Computed values

DFT (r2SCAN) run on Ga₃Zr [I4/mmm, #139] finished: unit cell volume (8 atoms) = 137.2 Å³
hybrid DFT (HSE06) run on Pb4(BO3)2(SO4) [P21/c] finished: unit cell volume = 1028 Å³, number of formula units Z = 4
r2SCAN+D3(BJ) run on Mo₂TaS₅Te [P3m1, #156] finished: unit cell volume (Z = 1) = 174.2 Å³
DFT (r2SCAN) run on GaBeCuSe₃ [I-42d, #122] finished: unit cell volume (Z = 8) = 969.6 Å³, volume per atom = 20.20 Å³
r2SCAN+rVV10 run on KCuZrS3 [Cmcm] finished: cell volume V = 506.9 Å³, number of atoms in the cell = 24
r2SCAN+rVV10 run on SnSb2 [P-3m1] finished: cell volume (3 atoms) = 85.74 Å³
DFT (r2SCAN) run on InZn₂CdTe₄ [R3m, #160] finished: unit-cell volume (hexagonal axes) = 1482 Å³, number of formula units Z = 6
RPBE run on chalcopyrite lithium selenoindate finished: volume of the unit cell (Z = 4) = 451.9 Å³
PET-MAD-S 1.6 (machine-learned potential) run on Al₃As₂Sb [P3m1, #156] finished: volume of the conventional unit cell = 150.2 Å³, number of atoms in the cell = 6
HSEsol run on Sc₆Zn₂O [Fm-3m, #225] finished: volume of the conventional unit cell (Z = 4) = 657.7 Å³
vdW-DF3-opt2 run on CdCl2-type iron dichloride finished: cell volume (hexagonal axes) = 181.5 Å³, number of formula units Z = 3
DFT (PBE) run on ZrCoCe₂O₆ [Fm-3m, #225] finished: unit cell volume (Z = 4) = 503.5 Å³, volume per atom = 12.59 Å³
DFT (r2SCAN) run on Mo₃O₇F₂ [Ama2, #40] finished: conventional cell volume (Z = 4) = 674.4 Å³, volume per atom = 14.05 Å³
DFT (PBE) run on dibarium titanate [C2/m, #12] finished: cell volume = 505.4 Å³, number of formula units Z = 4
r2SCAN+rVV10 run on In₅AsP₄ [I-4, #82] finished: cell volume V = 519.6 Å³, number of atoms in the cell = 20, volume per atom = 25.98 Å³
DFT (PBE) run on Co₂PI [P-6m2, #187] finished: volume of the conventional unit cell (Z = 1) = 63.89 Å³, volume per atom = 15.97 Å³